Task: estimate the r²SCAN result for Au1 Sb5 Ti10 (I422).
Answer: g(E$_{F}$) 0.64 per eV per atom

Q: What does GGA-PBEsol give for Ru2CoCu (R-3m) (remark: doubtful)?
A: The total magnetic moment per atom is 0.2 μB/atom.

Task: estimate the r²SCAN result for Ag1 Mg2 Zn1 (P4/mmm).
Answer: nearest-neighbour Mg–Ag distance 2.84 Å and nearest-neighbour Mg–Zn distance 2.84 Å

Q: What does r²SCAN give for As2 Cs1 Ga2 O7 Rb1 (Imm2)?
A: The bulk modulus B is 51 GPa.

Q: What does r²SCAN+rVV10 give for Cs4GeSe4 (P42/nmc)?
A: The nearest-neighbour Ge–Se distance is 2.37 Å and the nearest-neighbour Cs–Se distance is 3.61 Å.

Q: What does r²SCAN give for AgAu8Zn6 (R-3)?
A: The bulk resistivity times mean free path along the axis where the product is largest is 16.8 ×10⁻¹⁶ Ω m².

Q: What does r²SCAN+rVV10 with HSE06 band edges give for the O self-interstitial ($\mathrm{O_{i}}$) in thulium oxyiodide (P4/nmm) (under the most favorable growth conditions for the defect) (remark: further charges may be stable)?
A: The energy of defect formation with the Fermi level at the gap centre is 3.40 eV.

Q: What does HSE06 give for Au3 Cu1 O8 Rb4 (Cm) (at 2 GPa) (remark: doubtful: two programs disagree under PBEsol)?
A: The computed minimum direct band gap is 2.464 eV.

Task: estimate the r²SCAN result for Ag2 Al3 Ni1 Sc2 Zr1 (Amm2).
Answer: silver 4d occupation number per atom 9.7, mean energy of the filled silver 4d states measured from the Fermi level -5.74 eV, aluminum 3p occupation number per atom 2.6 and mean energy of the filled aluminum 3p states measured from the Fermi level -2.86 eV

Q: What does r²SCAN give for C2 Si1 Zr4 (Cmcm)?
A: The lightness (L*) is 72, the a* coordinate in CIELAB color space is -1, the color parameter b* is 0.00 and the C* is 1.

Q: What does r²SCAN, for the best-conducting or the mean polarisation give for C3 Hf4 N1 (R-3m) (remark: above a zero of ε1 at 1.41 eV that is too damped to count)?
A: The lowest plasmon resonance energy (max-conductivity or avg. polarization) is 22.01 eV.

Q: What does LDA give for Mn3Sn (Pm-3n) (remark: not the ground state; doubtful: it includes the strain energy of another functional's geometry)?
A: The energy per atom referenced to the P63/mmc structure is 87.16 meV atom⁻¹.

Task: estimate the r²SCAN+rVV10 result for Ho2 Te5 (Cmcm).
Answer: wavelength of the reflectance dip 510 nm and reflectivity at the dip 24 %

Q: What does HSE06 give for a Ga–Al defect pair (GaSi–AlSi) in diamond cubic silicon?
A: The complex binding energy for Fermi energy at the valence band edge (positive means attraction) is 0.76 eV, the complex binding energy for Fermi energy at mid-gap (positive means attraction) is -0.29 eV, the complex binding energy for Fermi energy at the conduction band edge (positive means attraction) is -0.67 eV and the complex binding energy for neutral defects (positive means attraction) is 0.76 eV.

Q: What does GGA-PBEsol give for BeZn3S4 (R3m) (+1.6% uniaxial strain along [1-100])?
A: The lowest zone-centre optic mode frequency (negative when imaginary) is 58.74 1/cm, the one-third of the trace of the high-frequency dielectric tensor is 5.892 and the polarization-averaged long-wavelength refractive index is 2.427.

Task: estimate the r²SCAN result for NiSi4B28As30 (Cm).
Answer: volume per atom 14 A^3/atom